Ta<sub>2</sub>S<sub>5</sub> (#65) was studied in HSE06, where its cell volume V equals 348.3 Å³, its number of formula units Z equals 2 and its volume per atom equals 24.88 Å³.

Within r2SCAN+rVV10, SiTeSe (#15) is found to have a cell volume of 716.2 Å³, a number of formula units Z of 8 and a volume per atom of 29.84 Å³.

Within r2SCAN, Pd<sub>7</sub>Ir (#225) is found to have a unit cell volume (Z = 4) of 472.3 Å³.

Within rev-vdW-DF2, Sn7ZnSe8 (Cm) is found to have a unit cell volume of 860.9 Å³ and a number of formula units Z of 2.

Within PBE+D3(BJ), MoReS4 (Pm) is found to have a unit-cell volume of 102.1 Å³ and a number of formula units Z of 1.

Zn7S4TeSe2 (Cm) was studied in SevenNet-l3i5 (machine-learned potential), where its cell volume V equals 628.3 Å³ and its number of formula units Z equals 2.

LuFClI (R3m) was studied in rVV10, where its unit cell volume (hexagonal axes) equals 288.1 Å³, its number of atoms in the cell equals 12 and its volume per atom equals 24.01 Å³.

Within r2SCAN, Y4Pt3Si (Pm) is found to have a unit cell volume of 178.3 Å³, a number of atoms in the cell of 8 and a volume per atom of 22.29 Å³.

Within HISS, tetragonal Cd2AsBr (I-42d) is found to have a conventional cell volume of 498.0 Å³ and a number of formula units Z of 4.

AlGa<sub>4</sub>AsSb<sub>4</sub> (#8) was studied in LDA, where its volume of the unit cell equals 539.9 Å³ and its number of formula units Z equals 2.

Ni2OSe (R-3m) was studied in SevenNet-l3i5 (machine-learned potential), where its cell volume (hexagonal axes) equals 150.1 Å³ and its number of atoms in the cell equals 12.

Mg5Ta3N8 (R-3m) was studied in r2SCAN, where its cell volume V (hexagonal axes, 48 atoms) equals 495.8 Å³ and its volume per atom equals 10.33 Å³.

Zn<sub>15</sub>Ag<sub>2</sub>La<sub>2</sub> (#166) was studied in r2SCAN, where its conventional cell volume (hexagonal axes) equals 948.5 Å³ and its number of atoms in the cell equals 57.

Within MACE-MPA-0 (machine-learned potential), NiFeSi<sub>2</sub> (#31) is found to have a cell volume of 94.40 Å³ and a number of formula units Z of 2.

Ge5S2Se2Te (Cm) was studied in PBEsol, where its unit cell volume equals 437.3 Å³ and its number of formula units Z equals 2.

Ac<sub>2</sub>YLaO<sub>6</sub> (#14) was studied in r2SCAN, where its unit cell volume equals 341.2 Å³, its number of formula units Z equals 2 and its volume per atom equals 17.06 Å³.

Within AM05, ZrNiF<sub>6</sub> (#225) is found to have a conventional cell volume of 512.4 Å³ and a number of atoms in the cell of 32.

Li4InO2 (R-3m) was studied in r2SCAN+rVV10, where its volume of the conventional unit cell (hexagonal axes, Z = 3) equals 239.4 Å³.

Ga<sub>4</sub>N<sub>3</sub>P (#44) was studied in GFN1-xTB (tight binding), where its unit cell volume equals 245.9 Å³ and its number of atoms in the cell equals 16.

CrSCl (#31) was studied in r2SCAN+rVV10, where its conventional cell volume equals 113.4 Å³, its number of atoms in the cell equals 6 and its volume per atom equals 18.90 Å³.

Within rev-vdW-DF2, Au<sub>2</sub>SbTe (#38) (remark: doubtful: it relaxed to a cell whose proportions differ from the given one's by over 8%) is found to have a unit-cell volume (8 atoms) of 196.1 Å³.

Within SevenNet-l3i5 (machine-learned potential), AlGa<sub>3</sub>AsSb<sub>3</sub> (#156) is found to have a unit cell volume of 226.8 Å³ and a number of atoms in the cell of 8.

ScAgSn (P63mc) was studied in r2SCAN, where its cell volume V (6 atoms) equals 129.0 Å³ and its volume per atom equals 21.50 Å³.

Within PBEsol, ZnCdTe<sub>2</sub> (#156) is found to have a cell volume of 246.0 Å³ and a number of formula units Z of 2.